| formula | space group | case | functional | result |
|---|---|---|---|---|
| orthorhombic ZrV<sub>5</sub> | Cmmm | - | PBEsol+DMFT | Sommerfeld parameter γ 38.052 mJ/(mol K²) |
| D022 TaNi<sub>3</sub> | - | - | a learned potential, quasi-harmonic to first order, at constant pressure, without any electrons' part, on a structure that the potential relaxed and DFT didn't | constant-pressure heat capacity at 300 K from a machine-learning potential 94.4 J/(mol K) |
| Y3ScS4 | Cmmm | - | DFT (r2SCAN) | energy above the hull (EAH) 20 meV per atom; crystal binding energy relative to isolated atoms 5.73 eV per atom; electronic density of states at the Fermi level N(E<sub>F</sub>) 0.46 per eV per atom; γ<sub>bare</sub> 8.64 mJ/(mol K²); mass per unit volume 4.50 g/cc |
| Ir3Fe | Cmcm | +2% biaxial strain in the (001) plane | PBEsol+DMFT | Sommerfeld parameter γ 20.312 mJ/(mol K²) |
| CoPd3 | Pm-3m | - | DFT (r2SCAN) | energy above the hull (EAH) 30 meV per atom; crystal binding energy relative to isolated atoms 4.25 eV per atom; electronic density of states at the Fermi level N(E<sub>F</sub>) 0.84 per eV per atom; γ<sub>bare</sub> 7.96 mJ/(mol K²); mass per unit volume 11.03 g/cc |
| hexagonal HfSnAs<sub>2</sub> | P-6m2 | - | DFT (r2SCAN) | energy above the hull (EAH) 88 meV per atom; crystal binding energy relative to isolated atoms 4.38 eV per atom; electronic density of states at the Fermi level N(E<sub>F</sub>) 0.17 per eV per atom; γ<sub>bare</sub> 1.56 mJ/(mol K²); mass per unit volume 8.03 g/cc; formation energy per atom including spin-orbit coupling -0.540 eV per atom |
| tetragonal Co<sub>2</sub>ZnSn | P4/mmm | - | DFT (r2SCAN) | energy above the hull (EAH) 159 meV per atom; crystal binding energy relative to isolated atoms 3.42 eV per atom; electronic density of states at the Fermi level N(E<sub>F</sub>) 0.26 per eV per atom; γ<sub>bare</sub> 2.48 mJ/(mol K²); mass per unit volume 9.31 g/cc; formation energy per atom including spin-orbit coupling 0.131 eV per atom |
| cubic Co<sub>7</sub>Al | Fm-3m | under biaxial strain of +0.75% in the (001) plane | PBEsol+DMFT | Sommerfeld parameter γ 67.616 mJ/(mol K²) |